Calculated properties

* smithsonite (zinc carbonate) (space group #167): GGA-PBEsol density 4.455 g/cm³, mean distance to the nearest neighbour 1.456 Å, lattice constant a 4.665 Å, lattice constant c 14.88 Å, mean distance from the Zn site to its 6 nearest neighbours 2.105 Å [expt.: density 4.42 g/cm³, a = 4.652, c = 15.025 Å (calcite type)]